Calculated properties

Q: What does r2SCAN+U give for the osmium vanadium oxide OsVO4 (#65)?
A: The net magnetic moment is 0.00 μB/formula unit.

Q: What does DFT (LDA) give for the manganese iron boride MnFeB2 (#38)?
A: The magnetic moment per formula unit is 3.18 μB.